Computed values

1. Tl2ZnSnBr6 in R-3: r2SCAN+rVV10 average Bader charge of Tl 0.73 e, average Bader charge of Zn 1.08 e, average Bader charge of Sn 1.22 e, average Bader charge of Br -0.63 e
2. BaPt3P2 in C2/m, monoclinic: r2SCAN average Bader charge of Ba 1.41 e, average Bader charge of Pt -0.49 e, average Bader charge of P 0.02 e
3. La8IrPt3Te4 in R-3m, rhombohedral: r2SCAN+rVV10 average Bader charge of La 1.55 e, average Bader charge of Ir -1.95 e, average Bader charge of Pt -1.78 e, average Bader charge of Te -1.28 e
4. V12AlAs3 in Pmmm, orthorhombic: r2SCAN average Bader charge of V 0.39 e, average Bader charge of Al -0.26 e, average Bader charge of As -1.49 e